[PBEsol+DMFT] manganese tetraboride (MnB4) (space group Pnnm), under uniaxial strain of +1.5% in the [100] direction: electronic heat capacity coefficient γ = 8.310 mJ/(mol K²)
[PBEsol+DMFT] Zr2NiS4 (space group Cm), -4.5% uniaxial strain along [010]: electronic heat capacity coefficient γ = 0.588 mJ/(mol K²)
[r²SCAN+rVV10] amorphous Ge46Ga12Sb11Se31 (remark: a learned potential made the glass): vibrational entropy at 300 K = 4.61 k_B per atom, zero-point energy = 27.8 meV/atom
[DFT (r2SCAN)] ordered Mo3Ge0.5Si0.5 (space group Pm-3): energy above hull = 2 meV/atom, cohesive energy = 5.53 eV/atom, states at Fermi level = 0.45 per eV per atom, unenhanced Sommerfeld coefficient = 4.24 mJ/(mol K²), density = 9.49 g/cm³
[DFT (r2SCAN)] Li2UTa3N6 (space group C2/m): energy above hull = 34 meV/atom, cohesive energy = 6.46 eV/atom, states at Fermi level = 0.35 per eV per atom, unenhanced Sommerfeld coefficient = 10.0 mJ/(mol K²), density = 11.09 g/cm³, formation energy with spin-orbit coupling = -1.369 eV/atom
[DFT (r2SCAN)] Ba3Bi2P4O16 (space group C2/c): vibrational entropy (50 K) = 70 J/(mol K), vibrational entropy (100 K) = 192 J/(mol K), vibrational entropy (200 K) = 398 J/(mol K), vibrational entropy (298 K) = 555 J/(mol K), vibrational entropy (600 K) = 905 J/(mol K), vibrational entropy (1000 K) = 1200 J/(mol K)
[DFT (r2SCAN)] RhSc3C4 (space group C2/m): energy above hull = 0.0 meV/atom, cohesive energy = 6.62 eV/atom, states at Fermi level = 0.19 per eV per atom, unenhanced Sommerfeld coefficient = 3.52 mJ/(mol K²), density = 5.12 g/cm³
[PBEsol+DMFT] Ni2W3Ta (space group Fmm2): electronic heat capacity coefficient γ = 14.442 mJ/(mol K²)
[PBEsol+DMFT] PtTi4 (space group R-3m), lattice fixed to that of V4Pt: electronic heat capacity coefficient γ = 16.815 mJ/(mol K²)
[r²SCAN+rVV10] Sr3Ni2Sb4 (space group C2/m): energy above hull = 90 meV/atom, cohesive energy = 3.74 eV/atom, states at Fermi level = 0.28 per eV per atom, unenhanced Sommerfeld coefficient = 5.94 mJ/(mol K²), density = 5.88 g/cm³, formation energy with spin-orbit coupling = -0.759 eV/atom
[PBEsol+DMFT at 600 K with a fixed double counting] TiSnSb (space group Fddd): magnetic ions' share of the states at the poorer edge of the gap by DMFT, taken as 0 if there is no gap or a wide band sets it = 0.00 %, electronic heat capacity coefficient by DMFT = 5.28 mJ/(mol K²)
[r²SCAN+rVV10] U2CdK2Se6 (space group C2/m): energy above hull = 27 meV/atom, cohesive energy = 4.25 eV/atom, states at Fermi level = 0.23 per eV per atom, unenhanced Sommerfeld coefficient = 6.1 mJ/(mol K²), density = 5.58 g/cm³, formation energy with spin-orbit coupling = -1.399 eV/atom
[DFT (r2SCAN)] InLa2O2 (space group I4/mmm): vibrational entropy (50 K) = 28.5 J/(mol K), vibrational entropy (100 K) = 67.0 J/(mol K), vibrational entropy (200 K) = 127.0 J/(mol K), vibrational entropy (298 K) = 169.5 J/(mol K), vibrational entropy (600 K) = 251.5 J/(mol K), vibrational entropy (1000 K) = 314.0 J/(mol K)
[DFT (r2SCAN)] FeCu2GeS4 (space group I-42m): isochoric heat capacity (50 K) = 48.0 J/(mol K), isochoric heat capacity (100 K) = 102.4 J/(mol K), isochoric heat capacity (200 K) = 160.0 J/(mol K), isochoric heat capacity (298 K) = 179.2 J/(mol K), isochoric heat capacity (600 K) = 194.4 J/(mol K), isochoric heat capacity (1000 K) = 197.6 J/(mol K)
[DFT (r2SCAN)] ZnRh4Si2 (space group P4/mmm): energy above hull = 9 meV/atom, cohesive energy = 5.41 eV/atom, states at Fermi level = 0.31 per eV per atom, unenhanced Sommerfeld coefficient = 5.04 mJ/(mol K²), density = 9.37 g/cm³
[DFT (r2SCAN)] CuPt14Ge (space group Cmmm): energy above hull = 45 meV/atom, cohesive energy = 5.53 eV/atom, states at Fermi level = 0.86 per eV per atom, unenhanced Sommerfeld coefficient = 32.3 mJ/(mol K²), density = 19.56 g/cm³, formation energy with spin-orbit coupling = -0.061 eV/atom
[r²SCAN+rVV10] Ba5AsI5 (space group C2/m): energy above hull = 29 meV/atom, cohesive energy = 3.72 eV/atom, states at Fermi level = 0.44 per eV per atom, unenhanced Sommerfeld coefficient = 11.3 mJ/(mol K²), density = 4.79 g/cm³, formation energy with spin-orbit coupling = -1.754 eV/atom
[PET-OMAD-S (machine-learned potential)] AuCu3-type Tl3Y (space group Pm-3m): lowest optical phonon at the zone centre (negative if imaginary) = 60.39 cm⁻¹, mean linear thermal expansion coefficient at 300 K = 19.98 10⁻⁶/K, mean Grüneisen parameter at 300 K = 2.014, heat capacity at constant pressure at 300 K = 102.12 J/(mol K), entropy at 298.15 K = 210.72 J/(mol K)
[DFT (r2SCAN)] Zn2AgBa3 (space group P4/mmm): energy above hull = 37 meV/atom, cohesive energy = 2.17 eV/atom, states at Fermi level = 1.02 per eV per atom, unenhanced Sommerfeld coefficient = 14.40 mJ/(mol K²), density = 5.29 g/cm³
[DFT (r2SCAN)] Al3PdSc2 (space group P6_3/mmc): energy above hull = 0.0 meV/atom, cohesive energy = 4.56 eV/atom, states at Fermi level = 0.61 per eV per atom, unenhanced Sommerfeld coefficient = 8.64 mJ/(mol K²), density = 4.40 g/cm³
[DFT (r2SCAN)] Al2Au7Cu2 (space group C2/m): energy above hull = 39 meV/atom, cohesive energy = 3.71 eV/atom, states at Fermi level = 0.30 per eV per atom, unenhanced Sommerfeld coefficient = 7.8 mJ/(mol K²), density = 13.97 g/cm³, formation energy with spin-orbit coupling = -0.181 eV/atom
[DFT (r2SCAN)] Zr3C2N (space group C2/c): energy above hull = 0.0 meV/atom, cohesive energy = 7.55 eV/atom, states at Fermi level = 0.20 per eV per atom, unenhanced Sommerfeld coefficient = 2.82 mJ/(mol K²), density = 6.77 g/cm³
[PBEsol+DMFT] VNbTaN3 (space group Cm): electronic heat capacity coefficient γ = 0.978 mJ/(mol K²)
[DFT-PBEsol] 3R-silver aluminium oxide (AgAlO2): entropy at 298.15 K = 71.12 J/(mol K)
[r²SCAN+rVV10] Bi4EuSr (space group Amm2): energy above hull = 1 meV/atom, cohesive energy = 3.16 eV/atom, states at Fermi level = 0.38 per eV per atom, unenhanced Sommerfeld coefficient = 5.34 mJ/(mol K²), density = 9.21 g/cm³, formation energy with spin-orbit coupling = -0.747 eV/atom
[DFT (r2SCAN)] Ga2Zn (space group I4/mmm): energy above hull = 120 meV/atom, cohesive energy = 2.26 eV/atom, states at Fermi level = 0.35 per eV per atom, unenhanced Sommerfeld coefficient = 2.43 mJ/(mol K²), density = 6.85 g/cm³
[DFT (r2SCAN)] ZrCu2P2 (space group Cmcm): energy above hull = 79 meV/atom, cohesive energy = 4.75 eV/atom, states at Fermi level = 0.26 per eV per atom, unenhanced Sommerfeld coefficient = 3.05 mJ/(mol K²), density = 6.52 g/cm³
[DFT (r2SCAN)] ZnCu2Sc2 (space group Immm): energy above hull = 25 meV/atom, cohesive energy = 3.75 eV/atom, states at Fermi level = 0.76 per eV per atom, unenhanced Sommerfeld coefficient = 8.95 mJ/(mol K²), density = 5.62 g/cm³
[first-order quasi-harmonic phonons in HSE06 (with r²SCAN's k-mesh correction)] AlGe2P (space group Pmm2): mean linear thermal expansion at 300 K by HSE06 = 4.1 10⁻⁶/K, mean linear thermal expansion from 300 to 1000 K by HSE06 = 4.9 10⁻⁶/K, mean Grüneisen parameter at 300 K by HSE06 = 0.59, thermal pressure coefficient at 300 K by HSE06 = 0.98 MPa/K, Reuss bulk modulus at 300 K by HSE06 = 79.3 GPa, heat capacity at constant pressure at 300 K by HSE06 = 87.2 J/(mol K)
[DFT (r2SCAN)] PdSc2O (space group C2/m): energy above hull = 102 meV/atom, cohesive energy = 5.73 eV/atom, states at Fermi level = 0.53 per eV per atom, unenhanced Sommerfeld coefficient = 5.00 mJ/(mol K²), density = 5.22 g/cm³
[PBEsol+DMFT] AlCuCoRu (space group F-43m), (110)-oriented surface, 6.1 Å thick film: electronic heat capacity coefficient γ = 34.084 mJ/(mol K²)
[DFT (r2SCAN)] Al2RuPt (space group Fm-3m): lowest optical phonon at the zone centre (negative if imaginary) = 183.1 cm⁻¹, mean linear thermal expansion coefficient at 300 K = 8.381 10⁻⁶/K, mean Grüneisen parameter at 300 K = 2.041, heat capacity at constant pressure at 300 K = 91.08 J/(mol K), entropy at 298.15 K = 105.80 J/(mol K)